[r²SCAN] EuWC2 (Pnma): conventional cell volume (Z = 4) = 223.7 Å³
[LDA] Heusler SnPd2Lu: conventional cell volume = 281.4 Å³, number of atoms in the cell = 16, volume per atom = 17.59 Å³
[PET-OMat-S (machine-learned potential)] MnCoFe2Ni2 (P2/m): conventional cell volume = 65.78 Å³, number of atoms in the cell = 6
[GGA-PBEsol] NbVMn2 (Fm-3m): conventional cell volume (16 atoms) = 202.5 Å³
[r²SCAN+rVV10] Co5Mn4 (I4/mmm): conventional cell volume = 216.0 Å³, number of atoms in the cell = 18, volume per atom = 12.00 Å³
[SevenNet-0 (machine-learned potential)] Ta2Zr2C3 (C2/m): conventional cell volume = 192.1 Å³, number of atoms in the cell = 14, volume per atom = 13.72 Å³
[MACE-MPA-0 (machine-learned potential)] Al2Fe2La2C (C2/m) (remark: doubtful: it relaxed to a cell whose proportions differ from the given one's by over 8%): conventional cell volume = 259.1 Å³, number of atoms in the cell = 14
[TM] AuCo4Ta (F-43m) (remark: doubtful): conventional cell volume = 297.9 Å³, number of atoms in the cell = 24
[r²SCAN] Ba2CaTi3O9 (Cmmm): conventional cell volume = 369.2 Å³, number of atoms in the cell = 30
[Stillinger-Weber (force field)] zinc-blende mercury selenide: conventional cell volume = 225.2 Å³, number of atoms in the cell = 8
[GGA-PBEsol] Pd2ZrMg (Cmcm): conventional cell volume (Z = 4) = 280.3 Å³
[PET-OMAD-S (machine-learned potential)] AlLaSi (I4_1md): conventional cell volume (12 atoms) = 267.0 Å³
[r²SCAN] Zr6GeSi (P-4): conventional cell volume (32 atoms) = 668.8 Å³
[EAM (force field)] CoNi3 (I4/mmm): conventional cell volume = 87.69 Å³, number of atoms in the cell = 8
[r²SCAN] SrSiN2 (I-42d): conventional cell volume = 210.1 Å³, number of atoms in the cell = 16
[rev-vdW-DF2] RhAsSe3 (C2/m): conventional cell volume (20 atoms) = 451.6 Å³
[GGA-PBEsol] GeSi4C5 (Imm2): conventional cell volume (20 atoms) = 212.9 Å³, volume per atom = 10.65 Å³
[GGA-PBE] Al4RuMo (Cmmm): conventional cell volume = 177.1 Å³, number of formula units Z = 2
[r²SCAN] Zr3As2S (R-3m): conventional cell volume (hexagonal axes, 18 atoms) = 351.9 Å³
[MACE-MPA-0 (machine-learned potential)] SnPd2CaSi (I4mm): conventional cell volume = 202.3 Å³, number of atoms in the cell = 10
[MACE-MPA-0+D3(BJ) (machine-learned potential)] AlGaLu2O6 (P-6m2): conventional cell volume = 115.5 Å³, number of formula units Z = 1
[PBE0] HgBa2Te2F2 (P-4m2): conventional cell volume (7 atoms) = 199.3 Å³
[r²SCAN] PbAu4Sb3 (Imm2): conventional cell volume = 386.4 Å³, number of formula units Z = 2, volume per atom = 24.15 Å³
[r²SCAN] Sc2Cr4Ge3C3 (C2/c): conventional cell volume (Z = 4) = 615.8 Å³
[SG4] Ga3Co3Mn3NbTa2 (Imm2): conventional cell volume = 304.6 Å³, number of atoms in the cell = 24
[BEEF-vdW] GaIrV (P-62m): conventional cell volume (Z = 3) = 129.1 Å³
[LDA+SOC] BaCaIrZn6 (P3m1): conventional cell volume (Z = 1) = 164.0 Å³
[PET-OMat-S (machine-learned potential)] ZrMo3N4 (Cmmm): conventional cell volume (16 atoms) = 168.9 Å³
[PBE+D3(BJ)] W2S3Te (Pmn2_1): conventional cell volume = 230.1 Å³, number of formula units Z = 2
[GGA-PBEsol] Ag6Cl5I (Cmmm): conventional cell volume = 514.9 Å³, number of atoms in the cell = 24, volume per atom = 21.46 Å³
[r²SCAN] L12 Mn3Sb (Pm-3m): conventional cell volume = 67.06 Å³, number of atoms in the cell = 4
[GGA-PBEsol] Ga3InP3Sb (R3m): conventional cell volume (hexagonal axes) = 562.6 Å³, number of formula units Z = 3